Computed values

La3Pd2Pt2Ge4 in #71 / DFT-r2SCAN / energy above hull: 0.0 meV/atom / cohesive energy: 5.33 eV/atom / states at Fermi level: 0.63 per eV per atom / unenhanced Sommerfeld coefficient: 16.3 mJ/(mol K²) / density: 9.25 g/cm³ / formation energy with spin-orbit coupling: -1.059 eV/atom
FeCo3 in #194 / DFT-r2SCAN / energy above hull: 169 meV/atom / cohesive energy: 4.65 eV/atom / states at Fermi level: 1.17 per eV per atom / unenhanced Sommerfeld coefficient: 11.04 mJ/(mol K²) / density: 8.73 g/cm³
MgIrZnSi in P-3m1 / DFT-r2SCAN / energy above hull: 22 meV/atom / cohesive energy: 4.29 eV/atom / states at Fermi level: 0.16 per eV per atom / unenhanced Sommerfeld coefficient: 1.52 mJ/(mol K²) / density: 8.26 g/cm³ / formation energy with spin-orbit coupling: -0.535 eV/atom
AcPO in #63 / DFT-r2SCAN / energy above hull: 33 meV/atom / cohesive energy: 5.76 eV/atom / states at Fermi level: 0.19 per eV per atom / unenhanced Sommerfeld coefficient: 1.38 mJ/(mol K²) / density: 7.26 g/cm³ / formation energy with spin-orbit coupling: -2.505 eV/atom
Mn4CoZnN2 in #187 / DFT-r2SCAN / energy above hull: 115 meV/atom / cohesive energy: 3.89 eV/atom / states at Fermi level: 0.31 per eV per atom / unenhanced Sommerfeld coefficient: 5.92 mJ/(mol K²) / density: 6.84 g/cm³
KTl2TcBr8 in #10 / r²SCAN+rVV10 / energy above hull: 100 meV/atom / cohesive energy: 2.88 eV/atom / states at Fermi level: 0.29 per eV per atom / unenhanced Sommerfeld coefficient: 8.3 mJ/(mol K²) / density: 5.03 g/cm³ / formation energy with spin-orbit coupling: -0.840 eV/atom
MgIr3B in R-3m / DFT-r2SCAN / energy above hull: 62 meV/atom / cohesive energy: 6.19 eV/atom / states at Fermi level: 0.58 per eV per atom / unenhanced Sommerfeld coefficient: 6.80 mJ/(mol K²) / density: 14.74 g/cm³ / formation energy with spin-orbit coupling: -0.321 eV/atom
Sr3Pt2Bi3 in #63 / r²SCAN+rVV10 / energy above hull: 20 meV/atom / cohesive energy: 4.10 eV/atom / states at Fermi level: 0.34 per eV per atom / unenhanced Sommerfeld coefficient: 6.40 mJ/(mol K²) / density: 9.42 g/cm³ / formation energy with spin-orbit coupling: -0.843 eV/atom
Ba2Pd in #58 / DFT-r2SCAN / energy above hull: 0.0 meV/atom / cohesive energy: 3.18 eV/atom / states at Fermi level: 0.33 per eV per atom / unenhanced Sommerfeld coefficient: 2.37 mJ/(mol K²) / density: 4.69 g/cm³
ZrIr3Si2 in #12 / DFT-r2SCAN / energy above hull: 70 meV/atom / cohesive energy: 6.98 eV/atom / states at Fermi level: 0.45 per eV per atom / unenhanced Sommerfeld coefficient: 6.42 mJ/(mol K²) / density: 13.01 g/cm³ / formation energy with spin-orbit coupling: -0.894 eV/atom
CaAg4Zn in #51 / DFT-r2SCAN / energy above hull: 68 meV/atom / cohesive energy: 2.63 eV/atom / states at Fermi level: 0.38 per eV per atom / unenhanced Sommerfeld coefficient: 5.28 mJ/(mol K²) / density: 7.57 g/cm³
Rb2UNpN4 in P2/m / DFT-r2SCAN / energy above hull: 0.0 meV/atom / cohesive energy: 4.92 eV/atom / states at Fermi level: 0.28 per eV per atom / unenhanced Sommerfeld coefficient: 5.20 mJ/(mol K²) / density: 8.01 g/cm³ / formation energy with spin-orbit coupling: -1.151 eV/atom
La3Ir2Pt2Ge4 in Immm / DFT-r2SCAN / energy above hull: 0.0 meV/atom / cohesive energy: 5.88 eV/atom / states at Fermi level: 0.55 per eV per atom / unenhanced Sommerfeld coefficient: 14.3 mJ/(mol K²) / density: 10.74 g/cm³ / formation energy with spin-orbit coupling: -1.061 eV/atom
TaCo2Zn in Fm-3m / DFT-r2SCAN / energy above hull: 0.0 meV/atom / cohesive energy: 4.94 eV/atom / states at Fermi level: 0.27 per eV per atom / unenhanced Sommerfeld coefficient: 2.56 mJ/(mol K²) / density: 11.76 g/cm³ / formation energy with spin-orbit coupling: -0.218 eV/atom
Sr4In2N in I41/amd / DFT-r2SCAN / energy above hull: 0.0 meV/atom / cohesive energy: 3.04 eV/atom / states at Fermi level: 0.42 per eV per atom / unenhanced Sommerfeld coefficient: 6.86 mJ/(mol K²) / density: 4.69 g/cm³ [experiment: density 4.69 g/cm³ (tetragonal, calculated from X-ray cell)]
Y3RuAl3Ge2 in #189 / DFT-r2SCAN / energy above hull: 0.0 meV/atom / cohesive energy: 5.00 eV/atom / states at Fermi level: 0.26 per eV per atom / unenhanced Sommerfeld coefficient: 5.58 mJ/(mol K²) / density: 5.54 g/cm³